Calculated properties

Within PBEsol, BaCu$_4$Sr$_2$ (space group Immm) is found to have a heat of formation of 0.01 eV per atom.